DFT results

Formula & Space group & Case & Method & Mean separation between nearest-neighbor iridium and oxygen atoms [angstrom] & Mean separation between nearest-neighbor titanium and oxygen atoms [angstrom] \\
\hline
Ir0.25Ti0.75O2 & P42/mnm & random alloy & r2SCAN & 1.99 & 1.96 \\